{"compound": "Ta4Ag2O11", "space_group": "R-3c, #167", "system": "N replacing O, 36f lattice site located at 0.03, 0.28, 0.53", "method": "hybrid DFT (HSE06)", "acceptor ionization energy (1−/0) [eV]": 1.33, "(1−/0) CTL below the CBM [eV]": 2.80}
{"compound": "Ge", "system": "pair made of a substitutional Bi dopant and a substitutional S dopant", "method": "hybrid DFT (HSE06)", "remark": "a level of Bi_Ge–S_Ge(0) may be missing", "metastable (0/1+) CTL above the VBM [eV]": 0.70, "metastable donor ionization energy (0/1+) [eV]": 0.05, "metastable acceptor ionization energy (1−/0) [eV]": 0.68, "metastable (1−/0) CTL below the CBM [eV]": 0.06}
{"compound": "CaVAsO6", "space_group": "P-31c", "system": "O vacancy", "method": "r2SCAN with HSE06 band edges", "remark": "further charges may be stable; By its imaginary polar vibration the perfect crystal would distort at 0 K, and these numbers are for the undistorted form", "ZPL for capture of a valence-band hole (initial charge state +1) [eV]": 2.11, "relaxation energy E_rel (hole capture, initial charge +1) [eV]": 0.68, "average phonon energy ⟨ħω⟩ for hole trapping at a defect of charge +1 [meV]": 75, "Huang–Rhys factor (lower bound) for hole capture in the +1 charge state": 9.1, "classical activation energy for non-radiative capture of a hole by the defect with charge +1 [eV]": 0.74, "luminescence band maximum for radiative capture of a hole by the defect with charge +1 [eV]": 1.43}
{"compound": "α-quartz SiO2", "system": "pair made of N replacing O and S replacing O", "method": "PBE0", "(0/1+) CTL above the VBM [eV]": 3.54, "acceptor ionization energy (1−/0) [eV]": 4.11}